Computed values

1. LiCuS [#194]: DFT (r2SCAN) unit cell volume 88.68 Å³, number of atoms in the cell 6
2. Mg2PtZn [#225]: DFT (PBEsol) unit cell volume 255.7 Å³, number of formula units Z 4
3. ZrNb2Al [#123]: hybrid DFT (HSE06) conventional cell volume (Z = 1) 74.66 Å³
4. orthorhombic MnNiGe [Pnma]: DFT (r2SCAN) cell volume 158.4 Å³, number of atoms in the cell 12
5. Lu2Mo2C3 [#12]: DFT (PBEsol) conventional cell volume (Z = 2) 192.0 Å³, volume per atom 13.71 Å³
6. Ta3N2S2 [#194]: r²SCAN+rVV10 volume of the conventional unit cell 194.0 Å³, number of formula units Z 2
7. zincblende Sn0.5Ge0.5: DFT (PBEsol) unit cell volume 230.5 Å³, number of atoms in the cell 8, volume per atom 28.81 Å³
8. LiZn2O(BO3) [#7]: DFT (r2SCAN) volume of the unit cell 164.6 Å³, number of formula units Z 2, volume per atom 10.29 Å³
9. MgZr3N [#221]: revTPSS unit cell volume 91.45 Å³, number of formula units Z 1
10. YPt3 [P63/mmc]: DFT (PBE) volume of the unit cell 142.0 Å³, number of formula units Z 2, volume per atom 17.75 Å³
11. KCu3Cr6O12 [#189]: DFT (r2SCAN) unit cell volume (22 atoms) 270.6 Å³, volume per atom 12.30 Å³
12. Sc11Ge10 [#139]: DFT (r2SCAN) unit-cell volume 1617 Å³, number of formula units Z 4
13. red bronze KMo3O9: revTPSS volume of the conventional unit cell 759.2 Å³, number of formula units Z 4, volume per atom 14.60 Å³
14. Y3Cu [#63]: DFT (r2SCAN) cell volume V 443.5 Å³, number of formula units Z 4
15. PbFCl-type CeOCl [#129]: MS0 volume of the conventional unit cell (6 atoms) 114.6 Å³
16. Ba2YVO6 [#225]: DFT (r2SCAN) unit cell volume 562.4 Å³, number of formula units Z 4, volume per atom 14.06 Å³